Computed values

Q: What does DFT-HSE06 give for C6H4Br2 [P2_1/c, monoclinic]?
A: The calculated band gap is 4.76 eV.

Q: What does DFT-HSE06 give for UCrLi2S4 [P2/m, monoclinic]?
A: The calculated band gap is 1.06 eV.